Simulation summary

AsSe2 (C2); r2SCAN+rVV10; net spin moment: 0.00 μ_B/atom
Nb2V4Mo3 (C2/m); r2SCAN; net spin moment: 0.18 μ_B/atom
MoRuGa2Si2 (F222); r2SCAN; net spin moment: 0.00 μ_B/atom
Cu3AsTe4 (I-42m); r2SCAN; net spin moment: 0.00 μ_B/atom
Ca3Mn2Si4O14 (C2/c); r2SCAN+U; net spin moment: 0.35 μ_B/atom
Ag2Cr3SbS8 (R-3m); r2SCAN; net spin moment: 0.00 μ_B/atom
La3TiBi5 (P63/mcm); r2SCAN+rVV10; net spin moment: 0.00 μ_B/atom
CrSnTe4 (Imma); r2SCAN+rVV10; net spin moment: 0.00 μ_B/atom
PbCuPdF6 (C2); r2SCAN+U; net spin moment: 0.11 μ_B/atom
Fe2NiPb (F-43m); HSE06; net spin moment: 1.56 μ_B/atom
LiSiB (P63mc); r2SCAN; net spin moment: 0.00 μ_B/atom
NiFeHfO5 (Pca21); r2SCAN+U; net spin moment: 0.16 μ_B/atom
Y2MnAl3 (R-3m); r2SCAN; net spin moment: 0.59 μ_B/atom
Y2CoNi4Si3 (P-4m2); r2SCAN; net spin moment: 0.24 μ_B/atom
TiTa4 (R-3m); r2SCAN (remark: the magnetic order is undecided); net spin moment: 0.11 μ_B/atom
MgCoNiIn (F-43m); HSE06; net spin moment: 0.41 μ_B/atom